Simulation summary

CoPtNi2Al4 (P4mm) was studied in PBEsol+DMFT, where its γel equals 15.832 mJ/(mol K²).
Within DFT (r2SCAN), Y2FeCo3Si4 (P-4m2) is found to have an E_hull of 10 meV atom⁻¹, an E_coh per atom of 5.28 eV per atom, a D(EF) of 0.44 per eV per atom, a band-structure Sommerfeld coefficient γ_band of 10.3 mJ/(mol K²) and a density ρ of 5.98 g/cm3.
WPt6Ag (P4/mmm) was studied in DFT (r2SCAN), where its E_hull equals 13 meV atom⁻¹, its E_coh per atom equals 5.81 eV per atom, its D(EF) equals 0.62 per eV per atom, its band-structure Sommerfeld coefficient γ_band equals 11.76 mJ/(mol K²), its density ρ equals 19.66 g/cm3 and its formation energy E_f calculated with spin–orbit coupling (SOC) equals -0.173 eV per atom.
Within PBEsol+DMFT, CoCuAl (P21/m) is found to have a γel of 32.85 mJ/(mol K²).
Within r2SCAN+rVV10, Ca3SnBi4 (Pmn21) is found to have an E_hull of 56 meV atom⁻¹, an E_coh per atom of 3.19 eV per atom, a D(EF) of 0.35 per eV per atom, a band-structure Sommerfeld coefficient γ_band of 6.64 mJ/(mol K²), a density ρ of 7.37 g/cm3 and a formation energy E_f calculated with spin–orbit coupling (SOC) of -0.658 eV per atom.
Y4AgZn3 (P4/mmm) was studied in DFT (r2SCAN), where its E_hull equals 0.0 meV atom⁻¹, its E_coh per atom equals 3.34 eV per atom, its D(EF) equals 0.84 per eV per atom, its band-structure Sommerfeld coefficient γ_band equals 15.84 mJ/(mol K²) and its density ρ equals 5.98 g/cm3.
Within r2SCAN+rVV10, Mg3Te2Se (Cc) is found to have a S_vib(50 K) of 34.8 J/(mol K), a S_vib(100 K) of 84.0 J/(mol K), a S_vib(200 K) of 161.4 J/(mol K), a S_vib(298 K) of 215.4 J/(mol K), a S_vib(600 K) of 316.2 J/(mol K) and a S_vib(1000 K) of 391.8 J/(mol K).
Within r2SCAN+rVV10, LiSrBi (Pnma) is found to have a S_vib(50 K) of 20.4 J/(mol K), a S_vib(100 K) of 49.8 J/(mol K), a S_vib(200 K) of 90.9 J/(mol K), a S_vib(298 K) of 118.2 J/(mol K), a S_vib(600 K) of 168.9 J/(mol K) and a S_vib(1000 K) of 206.7 J/(mol K).